At the DFT (r2SCAN) level, cubic Hf₆AuSn in Pm-3 shows a mean atomic volume of 20.8 A^3/atom. According to hybrid DFT (HSE06), Mo₂GaC MAX phase (uniaxial [1-100] strain of +1%) has a density of states N(E) averaged over approximately EF ± 0.2 eV of 0.443 states/eV per atom, a strain energy per atom of 0.994 meV atom⁻¹ and a σ (uniaxial, tension positive) of 1.966 GPa. According to PET-OMat-S+D3(BJ) (machine-learned potential), monoclinic ordered LuBr₀.₅Cl₀.₅I₂ in Pm has a mean atomic volume of 34.6 A^3/atom. According to r²SCAN+rVV10, Pm-3n W(100) on Fm-3m PbSe(100) has a shortest interfacial contact distance of 2.51 Å. At the DFT (r2SCAN) level, monoclinic VPd₃Pt₄ in C2/m shows a calculated bandgap energy of 0.00 eV. According to DFT (r2SCAN), cubic Ba₂PtHfO₆ in Fm-3m has an energy above the ground-state hull of 0.0 meV atom⁻¹, a cohesive energy of the solid of 6.01 eV per atom, a density of 9.01 g/cm3 and a formation energy per atom including spin-orbit coupling of -2.710 eV per atom. According to DFT (r2SCAN), tetragonal ZrTaAg in P4/nmm has a perceptual lightness L* of 80, a CIE a* of -4, a CIE b* of 1 and a chroma (C*ab) of 4. At the DFT (r2SCAN) level, triclinic Y₃AgO₆ in P-1 (remark: without LO-TO splitting) shows a highest phonon wavenumber at q = 0 (without LO–TO splitting) of 617 1/cm.